{"compound": "a-N40O20Si40", "system": "vanadium substituting for Si, site-to-site average", "method": "HSE06", "remark": "this method missed its lab check in oxides; a learned potential made the glass", "vertical defect level above Ev, charge state -2 to -1 [eV]": 2.91, "vertical (Franck–Condon) -2 → -1 transition level below the CBM [eV]": 1.78}
{"compound": "a-Al40O60", "system": "H substituting for O (HO), site-to-site average", "method": "HSE06", "remark": "this method missed its lab check; a learned potential made the glass; only 2 of 6 sites gave a value", "vertical defect level above Ev, charge state 0 to -1 [eV]": 5.76, "vertical (Franck–Condon) 0 → -1 transition level below the CBM [eV]": -0.41}
{"compound": "a-O66.67Sn33.33", "system": "interstitial O (O_i), site-to-site average", "method": "HSE06", "remark": "this method missed its lab check; a learned potential made the glass; often inside a band", "vertical defect level above Ev, charge state -1 to -2 [eV]": 3.26, "vertical (Franck–Condon) -1 → -2 transition level below the CBM [eV]": -0.96}
{"compound": "a-Ga40O60", "system": "interstitial F atom (F_i), site-to-site average", "method": "HSE06", "remark": "this method missed its lab check; a learned potential made the glass", "vertical defect level above Ev, charge state 0 to -1 [eV]": 2.80, "vertical (Franck–Condon) 0 → -1 transition level below the CBM [eV]": 0.95}